DFT results

amorphous Sr0.7Zr0.3O1.3 on GaN was studied in r2SCAN (remark: a learned potential made the glass), where its insulator density equals 4.43 g cm⁻³ and its high-frequency dielectric constant of the insulator equals 3.36.

amorphous Ga0.7Zr0.3O1.65 on Ge was studied in r2SCAN (remark: a learned potential made the glass; this method failed its lab check), where its insulator density equals 5.036 g cm⁻³ and its high-frequency dielectric constant of the insulator equals 3.700.

Within r2SCAN, a-Mg₀.₉Zr₀.₁O₁.₁ on gallium nitride (remark: a learned potential made the glass) is found to have an insulator density of 3.23 g cm⁻³ and a high-frequency dielectric constant of the insulator of 3.06.

a-Si₀.₉P₀.₁O₁.₇₆N₀.₂ on gallium nitride was studied in r2SCAN (remark: a learned potential made the glass), where its insulator density equals 2.283 g cm⁻³ and its high-frequency dielectric constant of the insulator equals 2.258.